Task: estimate the DFT-PBEsol result for ZnAu2Ga (P63/mmc).
Answer: cell volume V 138.2 Å³ and number of formula units Z 2

Q: What does DFT-PBEsol give for Pt3Cu3Ga2 (Pmmm)?
A: The cell volume V is 107.4 Å³, the number of atoms in the cell is 8 and the volume per atom is 13.42 Å³.

Task: estimate the r2SCAN+rVV10 result for AgHg2BSe4 (Pmn21).
Answer: conventional cell volume 377.8 Å³ and number of atoms in the cell 16

Q: What does r2SCAN+D3(BJ) give for Ge3N4 (P31c)?
A: The cell volume (28 atoms) is 344.5 Å³.

Q: What does DFT-PBEsol give for Ga4BPAs4 (Imm2)?
A: The volume of the unit cell is 403.1 Å³ and the number of atoms in the cell is 20.

Task: estimate the DFT-PBE result for Cs2LiPt3Ga4 (I4/mmm).
Answer: volume of the unit cell 597.2 Å³, number of atoms in the cell 20 and volume per atom 29.86 Å³

Q: What does DFT-r2SCAN give for BaCu2F8 (I422)?
A: The unit-cell volume (Z = 2) is 357.1 Å³ and the volume per atom is 16.23 Å³.

Q: What does DFT-r2SCAN give for Ba2PdSn6 (P-3m1)?
A: The volume of the unit cell is 263.1 Å³ and the number of atoms in the cell is 9.

Q: What does r2SCAN+U give for Sr4Fe3MoO12 (Cm)?
A: The volume of the conventional unit cell (Z = 2) is 510.0 Å³.

Q: What does MACE-MPA-0+D3(BJ) (machine-learned potential) give for C5H5NO3S (P21/c)?
A: The cell volume is 616.8 Å³ and the number of formula units Z is 4.

Task: estimate the DFT-PBEsol result for ordered TiGe0.4Si0.6 (P2/m).
Answer: conventional cell volume (10 atoms) 145.5 Å³ and volume per atom 14.55 Å³

Q: What does r2SCAN+rVV10 give for BiPtSe (P3m1)?
A: The volume of the conventional unit cell (Z = 1) is 69.03 Å³ and the volume per atom is 23.01 Å³.